DFT results

Compound & Symmetry & Case & Functional & Remark & Result \\
\hline
CrTa3Zr2 & R-3m & in the Zr2V3Cr lattice & OFR2 & - & density of states within about 0.2 eV of the Fermi level 1.210 states/eV per atom \\
AgCu2Al4 & R-3m & - & PBEsol & - & density of states within about 0.2 eV of the Fermi level 0.352 states/eV per atom \\
C3MoNbTa4 & P3m1 & - & r2SCAN+SOC & doubtful: the k-mesh, or the interpolation on it, may be too coarse & density of states within about 0.2 eV of the Fermi level 0.302 states/eV per atom \\
AgCu & I4_1/amd & - & BLYP & - & density of states within about 0.2 eV of the Fermi level 0.286 states/eV per atom; mean Fermi velocity 12.39 10⁵ m/s \\
platinum monosilicide & C2/m & - & N12 & - & density of states within about 0.2 eV of the Fermi level 0.254 states/eV per atom \\
GaSb3Zr2 & P-4m2 & - & r2SCAN & - & density of states within about 0.2 eV of the Fermi level 0.334 states/eV per atom; Drude plasma energy (mean over directions) 3.871 eV; Drude plasma energy (in the basal plane) 4.579 eV; Drude plasma energy (along c) 1.738 eV; resistivity times mean free path, ρλ (mean over directions) 22.36 10⁻¹⁶ Ω m²; resistivity times mean free path, ρλ (in the basal plane) 16.11 10⁻¹⁶ Ω m² \\
AuGaPt & P6_3/mmc & in the PtNiGa lattice & PBEsol & - & density of states within about 0.2 eV of the Fermi level 0.303 states/eV per atom \\
CCr2O4Ti2Zr & Imm2 & in the Cr2ZrTi2CN4 lattice & PBEsol & - & density of states within about 0.2 eV of the Fermi level 0.640 states/eV per atom; spin polarisation near the Fermi level 25.24 %; largest spin moment on one atom 2.008 μB \\
AgRhRuZr & F-43m & - & WC & - & density of states within about 0.2 eV of the Fermi level 1.139 states/eV per atom; mean Fermi velocity 2.481 10⁵ m/s \\
TaRh3Co3Al & Amm2 & +2.25% shear strain between [001] and [010] & TPSS & - & density of states within about 0.2 eV of the Fermi level 0.874 states/eV per atom \\
AlCo2Ni & P4/mmm & at 3 GPa & WC & - & density of states within about 0.2 eV of the Fermi level 1.181 states/eV per atom; mean Fermi velocity 1.899 10⁵ m/s; spin polarisation near the Fermi level -72.18 %; largest spin moment on one atom 1.358 μB \\
BaGaPd2 & R-3m & -0.5% (0001) biaxial strain & LDA & - & density of states within about 0.2 eV of the Fermi level 0.469 states/eV per atom; mean Fermi velocity 5.211 10⁵ m/s \\